Simulation summary

* Al$_4$CaSr (space group F$\bar{4}$3m): r²SCAN cell volume V 536.9 Å³, number of formula units Z 4
* MgBa (space group P4/mmm): GGA-PBEsol unit-cell volume 78.49 Å³, number of formula units Z 1
* SrLu3AlSiO9 (space group P21/c): r²SCAN volume of the unit cell (60 atoms) 803.4 Å³
* MoWS$_4$ (space group Pmn2$_1$): r²SCAN unit cell volume 458.2 Å³, number of atoms in the cell 24, volume per atom 19.09 Å³
* Nb$_3$TaTi (space group Fmm2): GGA-PBEsol unit cell volume 346.1 Å³, number of formula units Z 4
* Ge$_3$SSe$_3$Te$_2$ (space group P3m1): rev-vdW-DF2 unit cell volume (9 atoms) 213.9 Å³, volume per atom 23.77 Å³
* CuTi$_6$Te$_2$ (space group P$\bar{6}$2m): r²SCAN cell volume 158.5 Å³, number of atoms in the cell 9
* copper dialuminide (space group I4$_1$/amd): r²SCAN volume of the unit cell 177.6 Å³, number of formula units Z 4